MgTi<sub>2</sub>Nb in P4/mmm, #123; PBEsol+DMFT; electronic heat capacity coefficient γ 14.688 mJ/(mol K²)
NaCl-type MoN; PBEsol+DMFT; electronic heat capacity coefficient γ 4.934 mJ/(mol K²)